| Formula | Symmetry | Theory | Gap slope with pressure [meV/GPa] | Theoretical gap slope with log volume [eV] | Theoretical least direct gap slope with log volume [eV] | Log moment slope with log volume | Hydrostatic bulk modulus [GPa] |
|---|---|---|---|---|---|---|---|
| CuCoF5 | C2/c | r2SCAN+U | -66.0 | 2.26 | 1.81 | -0.02 | 34.2 |